Computed values

r²SCAN+rVV10 run on Sr3Al2P4 (space group Pnnm) finished: C11 = 58.2 GPa, C12 = 40.0 GPa, C13 = 32.5 GPa, C22 = 117 GPa, C23 = 36.2 GPa, C33 = 123 GPa
r²SCAN+U run on V5O12 (space group P1) finished: C45 = 5.8 GPa, C46 = 5.0 GPa, C56 = 2.4 GPa
r²SCAN+rVV10 run on Ge3SeS2 (space group P2_1/m) finished: C11 = 43.9 GPa, C12 = 19.8 GPa, C13 = 14.6 GPa, C22 = 93.8 GPa, C23 = 28.7 GPa, C33 = 37.4 GPa
r2SCAN run on Mg3Ti2O7 (space group Cmc2_1) finished: C11 = 311 GPa, C12 = 91.1 GPa, C13 = 115 GPa, C22 = 286 GPa, C23 = 101 GPa, C33 = 326 GPa
r²SCAN+rVV10 run on Ti2PTe2 (space group R-3m) finished: C11 = 144 GPa, C12 = 36.3 GPa, C13 = 18.8 GPa, C33 = 43.6 GPa, C44 = 14.9 GPa, C14 = -5.6 GPa
r2SCAN run on Rh3Ge2 (space group P-3m1) finished: C11 = 304 GPa, C12 = 152 GPa, C13 = 156 GPa, C33 = 223 GPa, C44 = 82.5 GPa, C14 = -13.4 GPa
r²SCAN+U run on Bi2FeSnO6 (space group P2_1/c) finished: C44 = 75.0 GPa, C55 = 67.9 GPa, C66 = 38.8 GPa, C15 = 12.2 GPa, C25 = 6.5 GPa, C35 = 7.3 GPa
r²SCAN+rVV10 run on C16H19OP (space group Pc) finished: C46 = 0.6 GPa
r²SCAN+rVV10 run on pyrite-type MgTe2 (space group Pa-3) finished: C11 = 77.2 GPa, C12 = 26.8 GPa, C44 = 27.3 GPa
r2SCAN run on ScPO4·2H2O (space group P21/c) finished: C46 = -0.7 GPa
r2SCAN run on Ti4FePd3 (space group P4/mmm) finished: C11 = 242 GPa, C12 = 65.5 GPa, C13 = 135 GPa, C33 = 237 GPa, C44 = 70.5 GPa, C66 = 36.5 GPa
r2SCAN run on Ga4GeS7 (space group Pc) finished: C11 = 97.1 GPa, C12 = 19.3 GPa, C13 = 13.3 GPa, C22 = 65.4 GPa, C23 = 17.8 GPa, C33 = 83.7 GPa
r2SCAN run on HfSn(PO4)2 (space group C2/m) finished: C11 = 98.1 GPa, C12 = 53.4 GPa, C13 = 36.6 GPa, C22 = 202 GPa, C23 = 59.8 GPa, C33 = 109 GPa
r2SCAN run on Ca2N2Se (space group P-1) finished: C44 = 36.2 GPa, C55 = 31.8 GPa, C66 = 50.8 GPa, C14 = 11.3 GPa, C15 = 0.5 GPa, C16 = -3.0 GPa
r²SCAN+U run on SrNi2V2O8 (space group I4_1cd) finished: C11 = 174 GPa, C12 = 72.8 GPa, C13 = 64.1 GPa, C33 = 149 GPa, C44 = 54.9 GPa, C66 = 49.7 GPa
r²SCAN+U run on ZrV2F8 (space group C2/m) finished: C11 = 123 GPa, C12 = 30.6 GPa, C13 = 33.2 GPa, C22 = 206 GPa, C23 = 38.0 GPa, C33 = 146 GPa
r2SCAN run on Zn2WMoN4 (space group P-6m2) finished: C11 = 558 GPa, C12 = 206 GPa, C13 = 130 GPa, C33 = 508 GPa, C44 = 66.0 GPa
r²SCAN+rVV10 run on C5H7N3O2 (space group P-1) finished: C45 = 4.9 GPa, C46 = 1.6 GPa, C56 = 3.3 GPa
r²SCAN+rVV10 run on C14H32Br6P2Se (space group P-1) finished: C45 = 1.3 GPa, C46 = -0.6 GPa, C56 = 0.6 GPa
r²SCAN+rVV10 run on BaY2S4 (space group Cmcm) finished: C44 = 32.9 GPa, C55 = 32.4 GPa, C66 = 49.1 GPa
r2SCAN run on Mg3RhGa (space group Cmcm) finished: C44 = 30.2 GPa, C55 = 52.4 GPa, C66 = 44.1 GPa
r²SCAN+rVV10 run on rock-salt CaTe (space group Fm-3m) finished: C11 = 96.4 GPa, C12 = 14.2 GPa, C44 = 20.8 GPa
r2SCAN run on AgPdAuO4 (space group Imma) finished: C44 = 38.3 GPa, C55 = 8.5 GPa, C66 = 8.1 GPa
r2SCAN run on Sc5GaTe4 (space group I4/m) finished: C11 = 126 GPa, C12 = 35.1 GPa, C13 = 24.1 GPa, C33 = 163 GPa, C44 = 30.0 GPa, C66 = 37.2 GPa